Simulation summary

Task: estimate the HSE06 result for UKGeO5 in C2/c, No. 15.
Answer: largest magnitude of the magnetisation integrated over one U-centred atomic sphere 0.87 μ_B

Task: estimate the r²SCAN result for Ni12DyB6 in R-3m, No. 166.
Answer: L* 79, a* coordinate in CIELAB color space 0.00, b* coordinate in CIELAB colour space 7 and metric chroma C*ab 7

Task: estimate the r²SCAN result for a sheet of AsSeCl in C2/m, No. 12 (layer count 1).
Answer: surface electron affinity (EA) 4.79 eV

Task: estimate the r²SCAN+rVV10 result for GaAuSe2 in P4_2/m, No. 84.
Answer: band gap pressure coefficient -248 meV/GPa, calculated dE_g/d ln V 3.65 eV, calculated logarithmic volume derivative of the minimum direct bandgap 1.76 eV and B 14.7 GPa

Task: estimate the r²SCAN+rVV10 with HSE06 band edges result for a Br substitutional on Te in antifluorite K2Te (at the chemical potential limit most favorable to the defect).
Answer: midgap formation energy -0.39 eV

Task: estimate the r²SCAN result for Zr4AgS8 in F-43m, No. 216.
Answer: ωp 2.05 eV, rms electron group velocity at EF 3.48 ×10⁵ m/s and ρλ 41.4 ×10⁻¹⁶ Ω m²

Task: estimate the r²SCAN+rVV10 result for In2TeSe in P-6m2, No. 187 (300 K).
Answer: 3rd-order/2nd-order force ratio in percent for thermal displacements with classical statistics 19, percent of heat-carrying phonon scattering due to four-phonon processes 15 and wave-like tunneling share of κL in percent 1

Task: estimate the r²SCAN+rVV10 result for Ni5SbSe2 in I4/mmm, No. 139.
Answer: volume-normalised absorption cross-section of a small spherical particle in water over 400–700 nm 27 μm²/μm³ and volume-normalised absorption cross-section of a small spherical particle in water over 700–1350 nm 4.8 μm²/μm³

Q: What does r²SCAN give for TaCrAgS4 in Imma, No. 74?
A: The second-order elastic constant C44 is 31.0 GPa, the second-order elastic constant C55 is 31.9 GPa and the second-order elastic constant C66 is 15.3 GPa.

Task: estimate the r²SCAN+rVV10 result for CeLa3K4Te8 in R-3m, No. 166.
Answer: net spin moment 0.06 Bohr magnetons per atom

Task: estimate the mTASK result for Ga4S4TeSe in Imm2, No. 44 (remark: doubtful).
Answer: directionally averaged hole effective mass (harmonic mean) 2.765 m0

Q: What does r²SCAN give for the (113) CuHfSi2 surface in P4/nmm, No. 129?
A: The vacuum work function is 4.14 eV.

Task: estimate the r²SCAN+U+rVV10 result for VCd2CsCl8 in P-1, No. 2.
Answer: electron effective mass m* 6.50 m0

Task: estimate the r²SCAN result for Ir4PtAl5 in P4/mmm.
Answer: imaginary dielectric function ε2 (interband only) at 0.5 eV 37, imaginary dielectric function ε2 (interband only) at 0.75 eV 41, imaginary dielectric function ε2 (interband only) at 1 eV 49, imaginary dielectric function ε2 (interband only) at 1.25 eV 25, imaginary dielectric function ε2 (interband only) at 1.5 eV 18 and imaginary dielectric function ε2 (interband only) at 2 eV 11

Q: What does HSE06+BSE give for RbKAlF5 in Pmmm (+1.5% shear strain between [010] and [100])?
A: The EB of the lowest-lying direct exciton is 1.752 eV, the excitation energy of the lowest-lying bright excitonic state is 7.114 eV and the BSE refractive index at 589 nm is 1.427.

Task: estimate the HSE06 with spin–orbit coupling result for holes in 2H-MoSe2.
Answer: (PF/τ)_max (300 K, abs(S) ≥ 100 μV/K) 4.3 ×10¹⁰ W/(m K² s) and (PF/τ)_max (600 K, abs(S) ≥ 100 μV/K) 21 ×10¹⁰ W/(m K² s)

Q: What does r²SCAN+rVV10 give for SrCs2GeCl6 in Fm-3m, No. 225?
A: The shortest Ge–Cl bond length is 2.63 Å, the shortest Sr–Cl bond length is 2.81 Å and the shortest Cs–Cl bond length is 3.85 Å.

Task: estimate the r²SCAN+rVV10 result for C10H10Cl2N2OS in P-1.
Answer: electron effective mass m* 7.90 m0

Q: What does r²SCAN give for Al2CrS4 in Imma?
A: The formation energy per atom is -1.12 eV per atom.

Q: What does HSE06 give for AuMg2Sr in Cmcm, No. 63?
A: The wavenumber of the lowest-lying optical phonon at the Brillouin zone centre (negative if imaginary) is 51.20 cm⁻¹.

Task: estimate the r²SCAN result for Sc2Pd8Te in P4/mmm.
Answer: electric field gradient (EFG) Vzz at scandium nuclei 0.05 ×10²¹ V/m², Sc quadrupolar asymmetry parameter ηQ 0.00, abs(CQ) for Sc 0.276 MHz, highest nuclear quadrupole resonance frequency of scandium 0.059 MHz, electric field gradient (EFG) Vzz at tellurium nuclei 4.38 ×10²¹ V/m² and Te quadrupolar asymmetry parameter ηQ 0.00

Task: estimate the r²SCAN+rVV10 result for amorphous Al-Sr-O (cation ratio Al:Sr = 74:26) (remark: a learned potential made the glass).
Answer: Cahill-Watson-Pohl minimum thermal conductivity at room temperature 1.1 W m-1 K-1, Cahill minimum lattice thermal conductivity κ_min at high temperature 1.3 W m-1 K-1, longitudinal acoustic velocity 6.19 km/s and shear-wave velocity VS 3.31 km/s

Task: estimate the r²SCAN result for AlLi4KO4 in P2_1/c, No. 14.
Answer: mean net atomic charge of K from Bader analysis 0.82 e, mean net atomic charge of Li from Bader analysis 0.88 e, mean net atomic charge of Al from Bader analysis 2.53 e and mean net atomic charge of O from Bader analysis -1.72 e

Q: What does r²SCAN give for TiZr3N in Pm-3m, No. 221?
A: The imaginary dielectric function ε2 (interband only) at 0.5 eV is 56, the imaginary dielectric function ε2 (interband only) at 0.75 eV is 54, the imaginary dielectric function ε2 (interband only) at 1 eV is 41, the imaginary dielectric function ε2 (interband only) at 1.25 eV is 32, the imaginary dielectric function ε2 (interband only) at 1.5 eV is 24 and the imaginary dielectric function ε2 (interband only) at 2 eV is 16.